Simulation summary

Calculations on MgCu2Ga (Fm-3m) with r2SCAN meta-GGA yield an E_hull of 75 meV per atom, a cohesive energy Ec of 3.22 eV per atom, a density of states at the Fermi level of 0.20 per eV per atom, a bare linear specific-heat coefficient γb of 1.88 mJ/(mol K²) and a density of 6.68 g/cc. Calculations on Y6FeSn2 (P-62m) with PBEsol+DMFT yield an electronic specific-heat coefficient γ of 20.079 mJ/(mol K²).